DFT results

Q: What does r2SCAN meta-GGA give for Au2InGe [R-3m]?
A: The calculated energy gap including spin-orbit interaction is 0.00 eV.

Task: estimate the r2SCAN+rVV10 result for Bi6IrNi [C2/m].
Answer: calculated energy gap including spin-orbit interaction 0.00 eV

Q: What does r2SCAN meta-GGA give for PtCuSbO6 [P-31c]?
A: The calculated energy gap including spin-orbit interaction is 0.00 eV.

Q: What does r2SCAN meta-GGA give for Au7AgCa2 [P-4m2]?
A: The calculated energy gap including spin-orbit interaction is 0.00 eV.

Task: estimate the HSE06 hybrid DFT result for Pd2PtPb [P4/mmm].
Answer: calculated energy gap including spin-orbit interaction 0.00 eV

Q: What does r2SCAN+U give for PtNiBi2O8 [P2/m]?
A: The calculated energy gap including spin-orbit interaction is 0.09 eV.

Task: estimate the HSE06 hybrid DFT result for a random alloy of Hf0.741Zr0.259Se2 [P-3m1].
Answer: calculated energy gap including spin-orbit interaction 0.93 eV, smallest direct gap among the calculated k-points 2.10 eV and calculated band gap bowing parameter 0.09 eV

Task: estimate the HSE06 hybrid DFT result for a random alloy of Mo0.111W0.889Se2 [P63/mmc].
Answer: calculated energy gap including spin-orbit interaction 1.41 eV, calculated E_g (direct) 1.92 eV and calculated band gap bowing parameter 0.06 eV